Compound, Symmetry, Theory, Result
trigonal TiVMo, "P3m1, #156", r²SCAN, conventional cell volume 45.45 Å³; number of formula units Z 1
monoclinic K4Na2Si6O15, "C2/c, #15", r²SCAN, volume of the conventional unit cell (108 atoms) 1623 Å³
hexagonal ZrTaAs2, "P-6m2, #187", PET-OMat-S (machine-learned potential), unit cell volume (8 atoms) 155.2 Å³; volume per atom 19.40 Å³
monoclinic ordered Ba0.5Sr0.5Si2, "P2/m, #10", mBEEF, cell volume V 146.9 Å³; number of atoms in the cell 6